Simulation summary

Within r²SCAN with HSE06 band edges, the point defect Sb<sub>In</sub> in indium antimonate (InSbO<sub>4</sub>) [P2<sub>1</sub>/c] (in the growth regime where the defect forms most readily) (remark: further charges may be stable) is found to have a formation energy with Fermi level at valence band top (charge +2) of -4.81 eV and a formation energy with Fermi level at valence band top (charge +1) of -2.17 eV.

The point defect Al<sub>i</sub> in copper aluminium disulphide (CuAlS<sub>2</sub>) [P-4m2] (in the growth regime where the defect forms most readily) was studied in r²SCAN with HSE06 band edges, where its formation energy with Fermi level at valence band top (charge -3) equals 13.70 eV.

Within r²SCAN with HSE06 band edges, the point defect V<sub>P</sub> in Ca<sub>2</sub>P<sub>2</sub>S<sub>6</sub> [P2<sub>1</sub>/c] (in the growth regime where the defect forms most readily) is found to have a formation energy with Fermi level at valence band top (charge +3) of -0.23 eV, a formation energy with Fermi level at valence band top (charge +1) of -0.42 eV, a formation energy with Fermi level at valence band top (charge 0) of 2.00 eV, a formation energy with Fermi level at valence band top (charge -1) of 4.18 eV and a formation energy with Fermi level at valence band top (charge -2) of 7.13 eV.

Within r²SCAN with HSE06 band edges, the point defect Mg<sub>Dy</sub> in Dy<sub>2</sub>ZnS<sub>4</sub> [Pnma] (4a (0, 0, 0), allowed μ<sub>i</sub> giving the lowest defect ΔH<sub>f</sub>) is found to have a formation energy with Fermi level at valence band top (charge +3) of 0.45 eV, a formation energy with Fermi level at valence band top (charge +2) of 1.06 eV, a formation energy with Fermi level at valence band top (charge +1) of 1.63 eV, a formation energy with Fermi level at valence band top (charge 0) of 1.34 eV and a formation energy with Fermi level at valence band top (charge -1) of 1.77 eV.

Within r²SCAN with HSE06 band edges, the point defect O<sub>i</sub> in geikielite (magnesium titanium trioxide) (in the growth regime where the defect forms most readily) (remark: further charges may be stable) is found to have a formation energy with Fermi level at valence band top (charge +1) of 1.70 eV, a formation energy with Fermi level at valence band top (charge 0) of 3.07 eV and a formation energy with Fermi level at valence band top (charge -1) of 6.76 eV.

Within r²SCAN with HSE06 band edges, vanadium at the tin position in Er<sub>3</sub>CuSnS<sub>7</sub> [P6<sub>3</sub>] (in the growth regime where the defect forms most readily) is found to have a formation energy with Fermi level at valence band top (charge +1) of 0.35 eV, a formation energy with Fermi level at valence band top (charge 0) of 1.22 eV, a formation energy with Fermi level at valence band top (charge -1) of 2.44 eV, a formation energy with Fermi level at valence band top (charge -2) of 4.99 eV and a formation energy with Fermi level at valence band top (charge -3) of 6.97 eV.

The point defect H<sub>i</sub> in tetragonal zirconium oxide (in the growth regime where the defect forms most readily) was studied in r²SCAN with HSE06 band edges, where its formation energy with Fermi level at valence band top (charge +1) equals -1.63 eV and its formation energy with Fermi level at valence band top (charge -1) equals 6.37 eV.

The point defect Bi<sub>Ag</sub> in AgBiF<sub>4</sub> [P4/mmm] (in the growth regime where the defect forms most readily) was studied in r²SCAN with HSE06 band edges (remark: further charges may be stable), where its formation energy with Fermi level at valence band top (charge +2) equals -2.02 eV.

The point defect Br<sub>S</sub> in Nd<sub>10</sub>S<sub>19</sub> [P4<sub>2</sub>/n] (2a (0.25, 0.25, 0.25), allowed μ<sub>i</sub> giving the lowest defect ΔH<sub>f</sub>) was studied in r²SCAN with HSE06 band edges, where its formation energy with Fermi level at valence band top (charge +1) equals -0.31 eV and its formation energy with Fermi level at valence band top (charge 0) equals 0.86 eV.

The point defect Li<sub>Cd</sub> in CdAlSbTe [R3m] (in the growth regime where the defect forms most readily) was studied in r²SCAN+rVV10 with HSE06 band edges, where its formation energy with Fermi level at valence band top (charge 0) equals 1.11 eV and its formation energy with Fermi level at valence band top (charge -1) equals 1.16 eV.

The point defect Mg<sub>Li</sub> in LiBaAs [P-6m2] (in the growth regime where the defect forms most readily) was studied in r²SCAN+rVV10 with HSE06 band edges, where its formation energy with Fermi level at valence band top (charge +1) equals -0.60 eV, its formation energy with Fermi level at valence band top (charge 0) equals 0.35 eV and its formation energy with Fermi level at valence band top (charge -1) equals 2.15 eV.

The point defect Ho<sub>Ca</sub> in CaSn<sub>2</sub>F<sub>6</sub> [P-1] (in the growth regime where the defect forms most readily) was studied in r²SCAN+rVV10 with HSE06 band edges, where its formation energy with Fermi level at valence band top (charge +1) equals -1.70 eV, its formation energy with Fermi level at valence band top (charge 0) equals 1.48 eV and its formation energy with Fermi level at valence band top (charge -1) equals 5.41 eV.

S on Zn's site in MgZn3S4 [P-43m] (in the growth that favours it most) was studied in r²SCAN with HSE06 band edges, where its formation energy with Fermi level at valence band top (charge +3) equals 1.45 eV, its formation energy with Fermi level at valence band top (charge +2) equals 1.12 eV, its formation energy with Fermi level at valence band top (charge +1) equals 1.36 eV, its formation energy with Fermi level at valence band top (charge 0) equals 2.27 eV, its formation energy with Fermi level at valence band top (charge -1) equals 4.31 eV and its formation energy with Fermi level at valence band top (charge -2) equals 6.75 eV.

P on S's site in BaPd2S4 [P21/m] (site 2e at 0.03 0.25 0.79, in the growth that favours it most) was studied in r²SCAN with HSE06 band edges, where its formation energy with Fermi level at valence band top (charge +1) equals 0.96 eV and its formation energy with Fermi level at valence band top (charge -1) equals 3.02 eV.

Within r²SCAN with HSE06 band edges, As on S's site in IrPS [P213] (in the growth that favours it most) is found to have a formation energy with Fermi level at valence band top (charge 0) of 1.72 eV and a formation energy with Fermi level at valence band top (charge -1) of 1.95 eV.

The point defect Cd<sub>Na</sub> in Na<sub>14</sub>Cd<sub>2</sub>O<sub>9</sub> [P-3] (Wyckoff position 6g (0.04, 0.36, 0.09), chemical potential limit giving the lowest defect formation energy) was studied in r²SCAN with HSE06 band edges, where its formation energy with Fermi level at valence band top (charge +1) equals -1.63 eV, its formation energy with Fermi level at valence band top (charge 0) equals 1.16 eV and its formation energy with Fermi level at valence band top (charge -1) equals 4.40 eV.